With SevenNet-l3i5 (machine-learned potential), we obtain for AgCl2Li [R-3m, rhombohedral] a unit-cell volume (hexagonal axes, 12 atoms) of 238.7 Å³ and a volume per atom of 19.89 Å³.

Calculations on Cu2GaMg [P4/mmm, tetragonal] with SOGGA yield a unit-cell volume (4 atoms) of 54.91 Å³.

Calculations on Ba4CaIr3O12 [C2/m, monoclinic] with r2SCAN meta-GGA yield a unit-cell volume (40 atoms) of 588.4 Å³ and a volume per atom of 14.71 Å³.

With r2SCAN meta-GGA, we obtain for Cu3O12PrRu4 [Im-3, cubic] a unit-cell volume of 415.6 Å³ and a number of atoms in the cell of 40.